Calculated properties

AgP2S6V (P2/c, no. 13) / r²SCAN+rVV10 / distance between the nearest phosphorus and sulfur atoms: 1.97 Å / distance between the nearest vanadium and sulfur atoms: 2.42 Å / distance between the nearest silver and sulfur atoms: 2.69 Å
Al3Au4Mg (I4/mmm, no. 139) / DFT (r2SCAN) / distance between the nearest gold and aluminum atoms: 2.73 Å / distance between the nearest magnesium and gold atoms: 2.81 Å
Cl6HgInV (C2, no. 5) / r²SCAN+U+rVV10 / distance between the nearest vanadium and chlorine atoms: 2.38 Å / distance between the nearest indium and chlorine atoms: 2.51 Å / distance between the nearest mercury and chlorine atoms: 3.55 Å
TiTa6Sn (Amm2) / DFT (r2SCAN) / distance between the nearest titanium and tantalum atoms: 2.79 Å / first-neighbor distance r(Ta–Ta): 2.82 Å / distance between the nearest titanium and tin atoms: 2.91 Å
Na4NpSc3Se8 (R-3m, no. 166) / DFT (r2SCAN) / distance between the nearest scandium and selenium atoms: 2.75 Å / distance between the nearest neptunium and selenium atoms: 2.88 Å / distance between the nearest sodium and selenium atoms: 2.91 Å
AuGa3Mg3 (C2/m, no. 12) / DFT (r2SCAN) / first-neighbor distance r(Ga–Ga): 2.56 Å / distance between the nearest gold and gallium atoms: 2.63 Å / distance between the nearest magnesium and gallium atoms: 2.71 Å / distance between the nearest magnesium and gold atoms: 2.77 Å
BaSc2Si3O10 (P21/m) / DFT (r2SCAN) / distance between the nearest silicon and oxygen atoms: 1.60 Å / distance between the nearest scandium and oxygen atoms: 2.05 Å / distance between the nearest barium and oxygen atoms: 2.70 Å
Ga3Mg3Sn (Cmmm, no. 65) / DFT (r2SCAN) / first-neighbor distance r(Ga–Ga): 2.71 Å / distance between the nearest magnesium and gallium atoms: 2.81 Å / distance between the nearest magnesium and tin atoms: 2.92 Å
Hf2MgNi9 (P4/mmm, no. 123) / DFT (r2SCAN) / distance between the nearest magnesium and nickel atoms: 2.55 Å / first-neighbor distance r(Ni–Ni): 2.55 Å / distance between the nearest hafnium and nickel atoms: 2.59 Å
HfO7Si2V (C2, no. 5) / r²SCAN+U / distance between the nearest silicon and oxygen atoms: 1.60 Å / distance between the nearest hafnium and oxygen atoms: 2.07 Å / distance between the nearest vanadium and oxygen atoms: 2.12 Å
CuK4O12Pu3 (Im-3m, no. 229) / DFT (r2SCAN) / distance between the nearest plutonium and oxygen atoms: 1.91 Å / distance between the nearest copper and oxygen atoms: 2.29 Å / distance between the nearest potassium and oxygen atoms: 2.97 Å
Mn5Si3-type Zr5Si3 (P63/mcm) / DFT (r2SCAN) / distance between the nearest zirconium and silicon atoms: 2.73 Å / first-neighbor distance r(Zr–Zr): 2.79 Å
Sb4Y3Zr (Cmmm, no. 65) / r²SCAN+rVV10 / distance between the nearest zirconium and antimony atoms: 2.98 Å / distance between the nearest yttrium and antimony atoms: 3.04 Å
CeHg4LaMg2 (R-3m, no. 166) / DFT (r2SCAN) / distance between the nearest magnesium and mercury atoms: 3.15 Å / distance between the nearest cerium and mercury atoms: 3.16 Å / distance between the nearest lanthanum and mercury atoms: 3.20 Å
BiHfPd6 (P4/mmm, no. 123) / DFT (r2SCAN) / distance between the nearest hafnium and palladium atoms: 2.79 Å / first-neighbor distance r(Pd–Pd): 2.79 Å / distance between the nearest palladium and bismuth atoms: 2.85 Å
Al3Ce2Ge4 (Cmce, no. 64) / DFT (r2SCAN) / distance between the nearest aluminum and germanium atoms: 2.52 Å / distance between the nearest cerium and germanium atoms: 3.10 Å